Computed values

triclinic Ba15 P48 V1 (P1) / r2SCAN+rVV10 (remark: the magnetic order is undecided) / net moment per formula unit: 3.00 μB
tetragonal F4 Hg1 Pb1 (I41/amd) / r2SCAN / net moment per formula unit: 0.00 μB
orthorhombic Ag2 Se3 Ti1 (Cmm2) / HSE06+D3 / net moment per formula unit: 0.00 μB
orthorhombic Cr1 Ir2 Ni5 (Pbam) / r2SCAN / net moment per formula unit: 3.43 μB
Ba3Ir(CN)3 (P63/m) / r2SCAN+rVV10 / net moment per formula unit: 0.00 μB
orthorhombic Mo11 O48 Sc1 W12 (Cmmm) / r2SCAN+U / net moment per formula unit: 45.00 μB
Ca(OF2)2(PF6)2 (P-1) / r2SCAN+rVV10 / net moment per formula unit: 0.00 μB
rhombohedral In6 O12 W1 (R-3) / r2SCAN / net moment per formula unit: 0.00 μB
orthorhombic Fe1 K1 Mn1 P2 (Cmme) / r2SCAN+rVV10 / net moment per formula unit: 0.00 μB
Mn2Ni3Ge (I4/mmm) / r2SCAN / net moment per formula unit: 9.37 μB
FePd4Pt4 (C2/m) / TASK (remark: another spin order may be lower) / net moment per formula unit: 5.91 μB
hexagonal C2 Ga1 Ti4 (P63/mmc) / r2SCAN / net moment per formula unit: 0.00 μB
tetragonal rubidium cobalt fluoride (P4/mmm) / SCAN / net moment per formula unit: 0.00 μB
tetragonal copper(I) azide (I41/amd) / r2SCAN+rVV10 / net moment per formula unit: 0.00 μB
MgCd3S4 (P-43m) / BEEF-vdW / net moment per formula unit: 0.00 μB
orthorhombic As1 Co1 Te1 (Pmn21) / r2SCAN / net moment per formula unit: 0.00 μB